Computed values

Calculations on Hf4CN in Imma with DFT-r2SCAN yield a colour CIELAB (L*) of 75, a colour CIELAB (a*) of -1, a colour CIELAB (b*) of 0.00 and a colour CIELAB (C*) of 1.
With r2SCAN+rVV10, we obtain for Ca2ZnSb2 in Ibam an elastic constant (C11) of 72.0 GPa, an elastic constant (C12) of 36.4 GPa, an elastic constant (C13) of 31.7 GPa, an elastic constant (C22) of 83.0 GPa, an elastic constant (C23) of 24.8 GPa and an elastic constant (C33) of 76.6 GPa.
Calculations on I4/mmm Sr4P2O(001) on Fd-3m Si(111), fit 2 with r2SCAN+rVV10 yield a shortest distance across of 2.35 Å.
Calculations on LaW2SiGeC in P4mm with DFT-r2SCAN yield a volume of 16.7 Å³/atom.